DFT results

When TlVO3 [Pbcm, orthorhombic] (element: O) is calculated with r²SCAN, the mean screening shift of O 1s is 1.08 eV.
When stibiotantalite (TaSbO4) (element: O) is calculated with r²SCAN, the mean screening shift of O 1s is 1.29 eV.
When Y2O2(CO3) [Cmcm] (element: O) is calculated with r²SCAN, the mean screening shift of O 1s is 2.28 eV.
We ran r²SCAN on ZrO(SO4) [C2/c, monoclinic] (element: O) and found that its mean screening shift of O 1s is 2.54 eV.